DFT results

Calculations on NbO2 (space group #86) with r²SCANh yield a volume of the unit cell (48 atoms) of 688.3 Å³ and a volume per atom of 14.34 Å³.
With DFT-PBE, we obtain for Ti2AlN (space group P63/mmc) a cell volume V (Z = 2) of 105.9 Å³.
Calculations on WC-type NbN (space group P-6m2) with DFT (LDA) yield a unit cell volume (2 atoms) of 20.96 Å³.
Calculations on RuNi (space group #129) with revTPSS yield a unit cell volume (4 atoms) of 48.07 Å³.
With r²SCAN+U, we obtain for Ce4ThO9 (space group #82) a volume of the unit cell of 426.7 Å³ and a number of atoms in the cell of 28.
Calculations on In3Al2P3As2 (space group #44) with PET-MAD-S 1.6 (machine-learned potential) yield a unit cell volume of 490.4 Å³ and a number of atoms in the cell of 20.
Calculations on WTiO4 (space group #119) with DFT (LDA) yield a unit cell volume (Z = 2) of 127.1 Å³.
With r²SCAN+rVV10, we obtain for Mg2SnGeP4 (space group I-4) a unit cell volume of 372.8 Å³ and a number of formula units Z of 2.
With DFT-PBEsol, we obtain for SrPbLa2CoTe2O12 (space group #146) a unit-cell volume (hexagonal axes, 57 atoms) of 743.2 Å³.
With rev-vdW-DF2, we obtain for Bi3SbS2Te2Se2 (space group Cm) a unit cell volume of 591.9 Å³ and a number of formula units Z of 2.
With MACE-MPA-0 (machine-learned potential), we obtain for Rb2Ge2Se5 (space group #14) a cell volume of 2642 Å³ and a number of formula units Z of 8.
With DFT-HSE06, we obtain for NaBiHf2O6 (space group #31) a cell volume of 259.0 Å³ and a number of formula units Z of 2.